With DFT-r2SCAN, we obtain for AgHg2InS4 [I-42m] a calculated band gap of 0.2 eV.
With DFT-HSE06, we obtain for Ge1 Pb4 Se3 Te2 [R3m, no. 160] (cell parameters taken from Pb₄SnSe₃Te₂) (remark: doubtful: the cells may differ in a second way, such as a distortion that only some of them made, so their differences needn't come from the stated change) a calculated band gap of 1.0 eV.
With DFT-HSE06, we obtain for Gd1 Ge1 O6 Sb1 [P312, no. 149] a calculated band gap of 5.4 eV.
With DFT-r2SCAN, we obtain for Ba2HfIrO6 [P-3m1] a calculated band gap of 0.0 eV.
Calculations on Br8 Pb2 Pu1 Tl1 [P2/m, no. 10] with r²SCAN+U yield a calculated band gap of 1.8 eV.
With DFT-r2SCAN, we obtain for Ga1 Pd1 Zr6 [Pm3̄, no. 200] a calculated band gap of 0.0 eV.
With DFT-PBEsol, we obtain for Co5 Ni3 Pt2 [P3m1, no. 156] (at 5 GPa) a calculated band gap of 0.0 eV.
Calculations on Ge3 Ni4 Te1 [Pmm2, no. 25] with DFT-HSE06 yield a calculated band gap of 0.0 eV.